Computed values

1. BaMo2(P2O7)2 [C2/c], at 600 K: r2SCAN+U phonon frequency below which 50% of the heat is carried for a grain size of 100 nm 64 cm^-1, phonon frequency below which 90% of the heat is carried for a grain size of 100 nm 305 cm^-1
2. trigonal Se [P3121], at 300 K: r2SCAN+rVV10 phonon frequency below which 50% of the heat is carried for a grain size of 100 nm 45 cm^-1, phonon frequency below which 90% of the heat is carried for a grain size of 100 nm 123 cm^-1